{"formula": "Bi12MnIn3O28", "sg": "P1", "xc": "r2SCANh", "remark": "the magnetic order is undecided", "magnetic moment [μB/formula unit]": 2.00}
{"formula": "Hg1 I6 W1", "sg": "P3̄", "xc": "r2SCAN+rVV10", "magnetic moment [μB/formula unit]": 0.00}
{"formula": "Mn3Fe3PtCo", "sg": "P4mm", "xc": "r2SCAN", "remark": "another spin order may be lower", "magnetic moment [μB/formula unit]": 22.24}
{"formula": "Ga1 K2 Mn3 O8", "sg": "C2/m", "xc": "r2SCAN", "remark": "another spin order may be lower", "magnetic moment [μB/formula unit]": 10.00}
{"formula": "Mn3B4", "sg": "Immm", "xc": "r2SCAN+rVV10", "magnetic moment [μB/formula unit]": 7.0}
{"formula": "Zr3SiC", "sg": "Cmcm", "xc": "r2SCAN", "magnetic moment [μB/formula unit]": 0.00}
{"formula": "Al1 C2 Cr3", "sg": "P6₃/mmc", "xc": "r2SCAN", "magnetic moment [μB/formula unit]": 2.33}
{"formula": "Ca1 In4 Ni1", "sg": "Cmcm", "xc": "r2SCAN", "magnetic moment [μB/formula unit]": 0.00}
{"formula": "Cu1 Na4 O3", "sg": "Cc", "xc": "r2SCANh", "remark": "the magnetic order is undecided", "magnetic moment [μB/formula unit]": 1.00}
{"formula": "Ga1 Nb4 Se2 Te6", "sg": "Imm2", "xc": "r2SCAN+rVV10", "magnetic moment [μB/formula unit]": 1.00}
{"formula": "ScPd3H4", "sg": "Pm-3m", "xc": "r2SCAN", "magnetic moment [μB/formula unit]": 0.00}
{"formula": "Mo1 S2 Se2 W1", "sg": "P6̄m2", "xc": "r2SCAN+rVV10", "magnetic moment [μB/formula unit]": 0.00}
{"formula": "K3 Sn1 Te3", "sg": "C2/m", "xc": "r2SCAN", "magnetic moment [μB/formula unit]": 0.00}
{"formula": "O9 Sr3 W2", "sg": "C2/c", "xc": "HSE06", "magnetic moment [μB/formula unit]": 0.00}
{"formula": "Bi2 In1 K2 Na1", "sg": "P4̄m2", "xc": "r2SCAN+rVV10", "magnetic moment [μB/formula unit]": 0.00}
{"formula": "Cl3 Cs2 Li1", "sg": "Cmcm", "xc": "r2SCAN", "magnetic moment [μB/formula unit]": 0.00}
{"formula": "Ba2 Lu1 O6 Ru1", "sg": "P4/mmm", "xc": "r2SCAN", "remark": "another spin order may be lower", "magnetic moment [μB/formula unit]": 2.80}
{"formula": "Cs4Cu2PdS6", "sg": "P-1", "xc": "r2SCAN", "magnetic moment [μB/formula unit]": 0.00}
{"formula": "B2 Co5 Fe1 Hf2", "sg": "P4/mbm", "xc": "r2SCAN", "magnetic moment [μB/formula unit]": 7.0}
{"formula": "NaTi2O4", "sg": "Pnma", "xc": "PBEsol", "magnetic moment [μB/formula unit]": 0.96}
{"formula": "O6 Ra1 Sr1 Ti2", "sg": "I4mm", "xc": "r2SCAN+rVV10", "magnetic moment [μB/formula unit]": 0.00}
{"formula": "LiFeAl3As4", "sg": "R3m", "xc": "r2SCAN", "magnetic moment [μB/formula unit]": 0.00}
{"formula": "Mn1 Pd10", "sg": "C2/m", "xc": "r2SCAN+rVV10", "magnetic moment [μB/formula unit]": 7.60}
{"formula": "Pt4NiAg", "sg": "P4/mmm", "xc": "r2SCAN+rVV10", "magnetic moment [μB/formula unit]": 1.88}
{"formula": "Nd2O2S", "sg": "P-3m1", "xc": "r2SCAN", "remark": "doubtful: the cell isn't fully relaxed; other calculations of this phase find no net moment", "magnetic moment [μB/formula unit]": 6.0}
{"formula": "Au2 Li2 Si1", "sg": "Fdd2", "xc": "r2SCAN", "magnetic moment [μB/formula unit]": 0.00}
{"formula": "Ag2 As4 Ba1", "sg": "I4/mmm", "xc": "r2SCAN+rVV10", "magnetic moment [μB/formula unit]": 0.00}
{"formula": "O6 Rb3 Sn4 Tl1", "sg": "R3", "xc": "r2SCAN", "magnetic moment [μB/formula unit]": 0.00}
{"formula": "Au1 Mg3", "sg": "I4̄", "xc": "r2SCAN", "magnetic moment [μB/formula unit]": 0.00}
{"formula": "SrCaI4", "sg": "P2/m", "xc": "r2SCAN+rVV10", "magnetic moment [μB/formula unit]": 0.00}
{"formula": "Ba1 Ge2 Li2 Mg2", "sg": "R3̄m", "xc": "r2SCAN+rVV10", "magnetic moment [μB/formula unit]": 0.00}
{"formula": "O8 Ta3 Ti1", "sg": "P4/mmm", "xc": "PBE", "remark": "doubtful; another spin order may be lower", "magnetic moment [μB/formula unit]": 1.47}